Simulation summary

| Compound | Symmetry | Method | Mean interband ε2 from 800 to 2500 nm |
|---|---|---|---|
| monoclinic Au2HfPd2 | C2/m | DFT-r2SCAN | 26 |
| monoclinic Ba2InSn3 | Cm | DFT-r2SCAN | 10 |
| tetragonal Ir2Rh | P4/mmm | DFT-r2SCAN | 58 |
| orthorhombic GeRuSc | Pnma | DFT-r2SCAN | 25 |
| orthorhombic Hf3Ni4P4 | Immm | DFT-r2SCAN | 35 |
| hexagonal SeSn3Zr5 | P63/mcm | DFT-r2SCAN | 35 |
| monoclinic BNiTa | P21/m | DFT-r2SCAN | 29 |
| monoclinic Ag2AlAu | C2/m | DFT-r2SCAN | 25 |
| tetragonal AlGa2Zr2 | P4/mbm | DFT-r2SCAN | 28 |
| Pt2Cu2Au | Cmmm | DFT-r2SCAN | 44 |
| orthorhombic BaCu2Si3 | Cmcm | DFT-r2SCAN | 23 |
| orthorhombic Ni2SnTi2 | Cmmm | DFT-r2SCAN | 33 |